Computed values

| crystal | space group | method | hole mobility from full matrix elements [cm²/(V s)] |
|---|---|---|---|
| zincblende beryllium selenide | F$\bar{4}$3m, cubic | full matrix elements in PBEsol, on HSE06's bands | 350 |